Simulation summary

We ran r2SCANh on PtSiS (P21) and found that its total spin moment is 0.00 μB per formula unit.